r2SCAN run on Ca3La3Pt4 (Amm2) finished: electronic DOS at the Fermi energy = 0.73 per eV per atom
r2SCAN run on ordered NiGe0.75Si0.25 (Pm) finished: electronic DOS at the Fermi energy = 0.27 per eV per atom